Ti4C2PS [P-6m2]; r²SCAN; absorptive part of the interband relative permittivity at 0.5 eV 25; absorptive part of the interband relative permittivity at 0.75 eV 29; absorptive part of the interband relative permittivity at 1 eV 28; absorptive part of the interband relative permittivity at 1.25 eV 26; absorptive part of the interband relative permittivity at 1.5 eV 21; absorptive part of the interband relative permittivity at 2 eV 18
SnNbHf2 [P4/mmm]; GGA-PBEsol; ΔEf -0.30 eV per atom
Bi2Ac4N2S [C2/m]; r²SCAN+rVV10; absorptive part of the interband relative permittivity at 3 eV 9.9; absorptive part of the interband relative permittivity at 5 eV 8.5
A15 W(110)/monoclinic Cu6Sn5(100) interface; r²SCAN+rVV10; interfacial work of separation 3.87 J m⁻²; shortest interfacial contact distance 2.61 Å; V_CPD 0.264 eV
Rb2As3 [Fmmm]; HSE; calculated E_gap 0.94 eV
In7Sn2 [P-31m], +0.8% biaxial strain in the (11-20) plane; HSE12s; E_strain 0.707 meV per atom; mean in-plane stress σ∥ (positive = tensile) 0.567 GPa
herbertsmithite (Cu3ZnO6H6Cl2); r²SCAN; electron DOS effective mass 12 m₀; effective density of states in the conduction band at 300 K 1.1e+21 per cm³; separation between the lowest conduction band and the next one of the same spin 0.17 eV; hole eff. mass 8.6 m₀; hole DOS effective mass 7.7 m₀; NV (300 K) 5.3e+20 per cm³
BiAlScLiO6 [R3], ε_[1-100] = -1.5%, uniaxial; r²SCAN; lowest optical phonon frequency at Γ (imaginary shown as negative) 173.2 cm⁻¹; average high-frequency dielectric constant 4.584; n_avg (long-wavelength limit, mean over directions) 2.141
C3H11AlOSi [C2/c], electrons; r²SCAN+SOC; S at carrier concentration 1e+18 cm⁻³ and T = 300 K -505 μV K⁻¹; S at carrier concentration 1e+19 cm⁻³ and T = 300 K -309 μV K⁻¹; S at carrier concentration 1e+20 cm⁻³ and T = 300 K -135 μV K⁻¹; S at carrier concentration 1e+21 cm⁻³ and T = 300 K -26 μV K⁻¹
Cd4HgO5 [I4/m]; r²SCAN; ΔEf -1.05 eV per atom
half-Heusler SnIrNb; HSE; calculated min. direct gap 1.81 eV; calculated Eg^SOC 1.24 eV; calculated lowest direct bandgap including spin-orbit interaction 1.79 eV
CrTa4 [R-3m]; MACE-MPA-0 (machine-learned potential) (remark: without LO-TO splitting); ω_max(Γ) 211 cm⁻¹
NbMg3N3F [Pmmm]; r²SCAN; calculated density 4.55 g/cm^3; E_compound − E_competing phases 98 meV per atom; E_coh 4.92 eV per atom; N(EF) 0.15 per eV per atom
SrIr2Al2 [P4/nmm]; r²SCAN; absorptive part of the interband relative permittivity at 0.5 eV 44; absorptive part of the interband relative permittivity at 0.75 eV 31; absorptive part of the interband relative permittivity at 1 eV 30; absorptive part of the interband relative permittivity at 1.25 eV 25; absorptive part of the interband relative permittivity at 1.5 eV 22; absorptive part of the interband relative permittivity at 2 eV 24
YBa2S3 [C2/m]; r²SCAN; DOS near EF (about ±0.4 eV) 0.315 states/eV per atom
InPt6Rh [C2/m]; r²SCAN; magnetisation μ0M 0.18 T; spin polarization of the density of states at the Fermi level -12 %
In2ZnCa4 [R-3m]; r²SCAN; dip position in the reflection spectrum 630 nm; dip reflectivity R_dip 47 %
Zr5Si3 [I4/mcm]; r²SCAN; modulus of rigidity (G) 80.2 GPa; Young's modulus 200 GPa; Poisson's ratio 0.25; calculated density 5.87 g/cm^3; incompressibility K 129 GPa; Ranganathan–Ostoja-Starzewski anisotropy index 0.28 [experiment: Zr5Si3 (P63/mcm): Young's modulus 220 GPa, density 5.99 g/cm³]
BaEu2V2O8 [R-3m]; r²SCAN shifted to the HSE06 gap; calculated absorption edge offset above Eg 0.05 eV; direct absorption edge (α = 10 μm⁻¹) 1.99 eV; direct absorption coefficient at 589 nm 26 per μm; ideal solar conversion efficiency of a 0.5 micron thick PV cell without phonon-assisted absorption 21.8 %
FeCo3Ca2Sr2O12 [Pm]; r²SCAN+U; net magnetization 0.65 Bohr magnetons per atom
Au4ICl3 [Cmm2]; HSE; calculated E_gap 2.52 eV
YMgNO [Pmc2_1]; GGA-PBEsol (remark: doubtful); direction-averaged hole mass mh (harmonic mean) 0.503 m₀
Nd2MgSnO6 [P21/c]; r²SCAN; minimum Sn–O interatomic distance 2.06 Å; minimum Mg–O interatomic distance 2.08 Å; minimum Nd–O interatomic distance 2.35 Å
Au2Rh4Sc2B [I4/mmm]; MACE-MPA-0 (machine-learned potential); V/N 15.1 Å³ per atom